{"formula": "Mg₃Nb₂O₈", "sg": "Cmce", "case": "N dopant on an O site (N_O), at (0, 0.0, 0.24), Wyckoff 8f", "xc": "r2SCAN with HSE06 band edges", "no. of unpaired electrons for defect charge +1": 2, "no. of unpaired electrons for defect charge 0": 1, "no. of unpaired electrons for defect charge -1": 0.00}
{"formula": "Bi₂WO₆ (BWO)", "sg": "Pca2₁", "case": "C dopant on an O site (C_O), 4a site at (0.23, 0.27, 0.85)", "xc": "r2SCAN with HSE06 band edges", "no. of unpaired electrons for defect charge +4": 0.00, "no. of unpaired electrons for defect charge +3": 1, "no. of unpaired electrons for defect charge +2": 0.00, "no. of unpaired electrons for defect charge 0": 0.00, "no. of unpaired electrons for defect charge -2": 0.00}
{"formula": "hexagonal BaTiO3", "sg": "P63/mmc", "case": "Al on Ti's site, site 2a at 0 0 0", "xc": "r2SCAN with HSE06 band edges", "remark": "The perfect crystal gains by a distortion that a defect or a carrier set off in another calculation, so it is probably unstable at 0 K, and these numbers are for the undistorted form", "no. of unpaired electrons for defect charge 0": 1, "no. of unpaired electrons for defect charge -1": 0.00}
{"formula": "ZnZrNb₂O₈", "sg": "P2", "case": "vacant Zn site (Va_Zn)", "xc": "r2SCAN with HSE06 band edges", "no. of unpaired electrons for defect charge +3": 1, "no. of unpaired electrons for defect charge +2": 0.00, "no. of unpaired electrons for defect charge -2": 0.00}
{"formula": "K₆Si₂O₇", "sg": "P2₁/c", "case": "B dopant on a Si site (B_Si)", "xc": "r2SCAN with HSE06 band edges", "no. of unpaired electrons for defect charge 0": 1, "no. of unpaired electrons for defect charge -1": 0.00}
{"formula": "beta-magnesium molybdate", "case": "vacant O site (Va_O), Wyckoff 8j, x = 0.14, y = 0.36, z = 0.61", "xc": "r2SCAN with HSE06 band edges", "no. of unpaired electrons for defect charge +2": 0.00, "no. of unpaired electrons for defect charge +1": 1, "no. of unpaired electrons for defect charge 0": 0.00}
{"formula": "MoFe₂P₁₂", "sg": "Pbcn", "case": "vacant Fe site (Va_Fe)", "xc": "r2SCAN with HSE06 band edges", "remark": "further charges may be stable", "no. of unpaired electrons for defect charge 0": 2, "no. of unpaired electrons for defect charge -1": 1}
{"formula": "Ba₂Y(CO₃)₂F₃", "sg": "Pbcn", "case": "S dopant on a F site (S_F), Wyckoff position 8d at (0.09, 0.15, 0.58)", "xc": "r2SCAN with HSE06 band edges", "remark": "further charges may be stable", "no. of unpaired electrons for defect charge +3": 0.00, "no. of unpaired electrons for defect charge +1": 0.00, "no. of unpaired electrons for defect charge 0": 1, "no. of unpaired electrons for defect charge -1": 0.00}
{"formula": "Ba₄AgAuO₆", "sg": "Cmcm", "case": "vacant Ag site (Va_Ag)", "xc": "r2SCAN with HSE06 band edges", "remark": "further charges may be stable", "no. of unpaired electrons for defect charge 0": 1, "no. of unpaired electrons for defect charge -1": 0.00}
{"formula": "Ruddlesden–Popper Ba₃Zr₂O₇", "case": "Zr antisite on the Ba site (Zr_Ba), Wyckoff position 4e at (0, 0, 0.19)", "xc": "r2SCAN with HSE06 band edges", "remark": "further charges may be stable", "no. of unpaired electrons for defect charge +2": 0.00, "no. of unpaired electrons for defect charge +1": 1}
{"formula": "KCa₄(BO₃)₃", "sg": "Ama2", "case": "vacant O site (Va_O), Wyckoff site 4b, x = 0.25, y = 0.03, z = 0.59", "xc": "r2SCAN with HSE06 band edges", "remark": "further charges may be stable", "no. of unpaired electrons for defect charge +2": 0.00, "no. of unpaired electrons for defect charge 0": 0.00, "no. of unpaired electrons for defect charge -1": 1, "no. of unpaired electrons for defect charge -2": 0.00}
{"formula": "Mg₆Se₅S", "sg": "C2/m", "case": "vanadium dopant on a Mg site, 4i position, fractional coordinates 0.26, 0, 0.75", "xc": "r2SCAN with HSE06 band edges", "no. of unpaired electrons for defect charge +2": 1, "no. of unpaired electrons for defect charge +1": 2, "no. of unpaired electrons for defect charge 0": 3}
{"formula": "SrWON₂", "sg": "P1", "case": "C dopant on a N site (C_N), 1a site at (1.0, 0.03, 0.5)", "xc": "r2SCAN with HSE06 band edges", "no. of unpaired electrons for defect charge 0": 1, "no. of unpaired electrons for defect charge -1": 0.00}
{"formula": "SrV₂O₆ (strontium metavanadate)", "sg": "C2/m", "case": "La dopant on a Sr site (La_Sr)", "xc": "r2SCAN with HSE06 band edges", "remark": "The perfect crystal gains by a distortion that a defect or a carrier set off in another calculation, so it is probably unstable at 0 K, and these numbers are for the undistorted form", "no. of unpaired electrons for defect charge +1": 0.00, "no. of unpaired electrons for defect charge 0": 1}
{"formula": "La₄Si₂O₇S₃", "sg": "I4₁/amd", "case": "Zr dopant on a La site (Zr_La), Wyckoff site 16h, x = 0, y = 0.01, z = 0.34", "xc": "r2SCAN with HSE06 band edges", "remark": "further charges may be stable", "no. of unpaired electrons for defect charge +1": 0.00, "no. of unpaired electrons for defect charge 0": 1, "no. of unpaired electrons for defect charge -1": 2}
{"formula": "CsCdP₃O₉", "sg": "Pnma", "case": "native Cd interstitial (Cdᵢ)", "xc": "r2SCAN with HSE06 band edges", "remark": "further charges may be stable", "no. of unpaired electrons for defect charge +2": 0.00, "no. of unpaired electrons for defect charge +1": 1, "no. of unpaired electrons for defect charge 0": 0.00}
{"formula": "K₂SrP₄O₁₂", "sg": "I-4", "case": "Li dopant on a Sr site (Li_Sr)", "xc": "r2SCAN with HSE06 band edges", "remark": "further charges may be stable", "no. of unpaired electrons for defect charge 0": 1, "no. of unpaired electrons for defect charge -1": 0.00}
{"formula": "CuGa2AsS2", "sg": "I-4m2", "case": "N on S's site", "xc": "r2SCAN with HSE06 band edges", "remark": "further charges may be stable", "no. of unpaired electrons for defect charge 0": 1, "no. of unpaired electrons for defect charge -1": 0.00}
{"formula": "Y2ZnO4", "sg": "C2/m", "case": "Y vacancy, site 4i at 0.11 0 0.45", "xc": "r2SCAN with HSE06 band edges", "no. of unpaired electrons for defect charge +3": 0.00, "no. of unpaired electrons for defect charge 0": 1, "no. of unpaired electrons for defect charge -1": 0.00, "no. of unpaired electrons for defect charge -2": 1, "no. of unpaired electrons for defect charge -3": 0.00}
{"formula": "orthorhombic aluminium molybdate", "case": "H interstitial (Hᵢ)", "xc": "r2SCAN with HSE06 band edges", "no. of unpaired electrons for defect charge +1": 0.00, "no. of unpaired electrons for defect charge 0": 1, "no. of unpaired electrons for defect charge -1": 0.00}
{"formula": "InAlAs₂", "sg": "R3m", "case": "native As interstitial (Asᵢ)", "xc": "r2SCAN+rVV10 with HSE06 band edges", "no. of unpaired electrons for defect charge +1": 0.00, "no. of unpaired electrons for defect charge 0": 1, "no. of unpaired electrons for defect charge -1": 0.00}
{"formula": "melilite-type Ba₂ZnGe₂O₇", "case": "Ni dopant on a Zn site (Ni_Zn)", "xc": "r2SCAN with HSE06 band edges", "no. of unpaired electrons for defect charge +2": 2, "no. of unpaired electrons for defect charge +1": 3, "no. of unpaired electrons for defect charge 0": 2, "no. of unpaired electrons for defect charge -1": 1}
{"formula": "Li₈TaNb₇O₂₄", "sg": "R3", "case": "vacant Nb site (Va_Nb), Wyckoff site 9b, x = 0.17, y = 0.83, z = 0.11", "xc": "r2SCAN with HSE06 band edges", "remark": "further charges may be stable", "no. of unpaired electrons for defect charge +2": 1, "no. of unpaired electrons for defect charge 0": 1, "no. of unpaired electrons for defect charge -5": 0.00}
{"formula": "BaCu₂SnS₄ (copper barium tin sulfide)", "sg": "P3₁21", "case": "Fe dopant on a Sn site (Fe_Sn)", "xc": "r2SCAN with HSE06 band edges", "remark": "further charges may be stable", "no. of unpaired electrons for defect charge 0": 4, "no. of unpaired electrons for defect charge -1": 5}